Simulation summary

r²SCAN+U run on Ga1 Li2 Mn3 O8 [C2/m, no. 12] finished: 46 component of the elastic stiffness tensor in Voigt notation = 19.6 GPa
DFT (r2SCAN) run on lithium metatantalate (LiTaO3) [P-1, no. 2] finished: 45 component of the elastic stiffness tensor in Voigt notation = 1.6 GPa, 46 component of the elastic stiffness tensor in Voigt notation = 4.1 GPa, 56 component of the elastic stiffness tensor in Voigt notation = 1.3 GPa
r²SCAN+U+rVV10 run on Co9FeO20 [P-1] finished: 44 component of the elastic stiffness tensor in Voigt notation = 10.9 GPa, 55 component of the elastic stiffness tensor in Voigt notation = 11.7 GPa, 66 component of the elastic stiffness tensor in Voigt notation = 124 GPa, 14 component of the elastic stiffness tensor in Voigt notation = 0.0 GPa, 15 component of the elastic stiffness tensor in Voigt notation = -5.7 GPa, 16 component of the elastic stiffness tensor in Voigt notation = -2.0 GPa
DFT (r2SCAN) run on Bi2 Hf2 Ti3 [C2/m, no. 12] finished: 46 component of the elastic stiffness tensor in Voigt notation = 3.6 GPa
r²SCAN+rVV10 run on Ga2 Se3 Te1 Zn1 [P1, no. 1] finished: 44 component of the elastic stiffness tensor in Voigt notation = 37.5 GPa, 55 component of the elastic stiffness tensor in Voigt notation = 37.4 GPa, 66 component of the elastic stiffness tensor in Voigt notation = 36.5 GPa, 14 component of the elastic stiffness tensor in Voigt notation = 0.9 GPa, 15 component of the elastic stiffness tensor in Voigt notation = -4.2 GPa, 16 component of the elastic stiffness tensor in Voigt notation = 3.5 GPa
DFT (r2SCAN) run on Mn1 Nb1 Ru1 Ta1 [P4mm, no. 99] finished: 11 component of the elastic stiffness tensor in Voigt notation = 434 GPa, 12 component of the elastic stiffness tensor in Voigt notation = 155 GPa, 13 component of the elastic stiffness tensor in Voigt notation = 174 GPa, 33 component of the elastic stiffness tensor in Voigt notation = 401 GPa, 44 component of the elastic stiffness tensor in Voigt notation = 85.7 GPa, 66 component of the elastic stiffness tensor in Voigt notation = 89.4 GPa
DFT (r2SCAN) run on Ag3Zn4 [Immm] finished: 11 component of the elastic stiffness tensor in Voigt notation = 132 GPa, 12 component of the elastic stiffness tensor in Voigt notation = 105 GPa, 13 component of the elastic stiffness tensor in Voigt notation = 85.1 GPa, 22 component of the elastic stiffness tensor in Voigt notation = 101 GPa, 23 component of the elastic stiffness tensor in Voigt notation = 107 GPa, 33 component of the elastic stiffness tensor in Voigt notation = 131 GPa
DFT (r2SCAN) run on Al7 Cu2 Fe1 [P4/mnc, no. 128] finished: 11 component of the elastic stiffness tensor in Voigt notation = 232 GPa, 12 component of the elastic stiffness tensor in Voigt notation = 66.2 GPa, 13 component of the elastic stiffness tensor in Voigt notation = 70.5 GPa, 33 component of the elastic stiffness tensor in Voigt notation = 224 GPa, 44 component of the elastic stiffness tensor in Voigt notation = 91.3 GPa, 66 component of the elastic stiffness tensor in Voigt notation = 60.4 GPa
DFT (r2SCAN) run on ScIn2AlO6 [R3] finished: 15 component of the elastic stiffness tensor in Voigt notation = 12.6 GPa
DFT (r2SCAN) run on Cr4 Si5 Ti2 [Ibam, no. 72] finished: 11 component of the elastic stiffness tensor in Voigt notation = 352 GPa, 12 component of the elastic stiffness tensor in Voigt notation = 99.1 GPa, 13 component of the elastic stiffness tensor in Voigt notation = 36.4 GPa, 22 component of the elastic stiffness tensor in Voigt notation = 363 GPa, 23 component of the elastic stiffness tensor in Voigt notation = 50.7 GPa, 33 component of the elastic stiffness tensor in Voigt notation = 358 GPa
DFT (r2SCAN) run on HfZrTiNi2Pd2As4 [Pm] finished: 44 component of the elastic stiffness tensor in Voigt notation = 71.8 GPa, 55 component of the elastic stiffness tensor in Voigt notation = 57.3 GPa, 66 component of the elastic stiffness tensor in Voigt notation = 71.6 GPa, 15 component of the elastic stiffness tensor in Voigt notation = 5.9 GPa, 25 component of the elastic stiffness tensor in Voigt notation = 0.7 GPa, 35 component of the elastic stiffness tensor in Voigt notation = 4.6 GPa
r²SCAN+rVV10 run on Br6 Sr1 Th1 [Pmma, no. 51] finished: 11 component of the elastic stiffness tensor in Voigt notation = 69.7 GPa, 12 component of the elastic stiffness tensor in Voigt notation = 26.2 GPa, 13 component of the elastic stiffness tensor in Voigt notation = 12.2 GPa, 22 component of the elastic stiffness tensor in Voigt notation = 58.1 GPa, 23 component of the elastic stiffness tensor in Voigt notation = 23.2 GPa, 33 component of the elastic stiffness tensor in Voigt notation = 31.3 GPa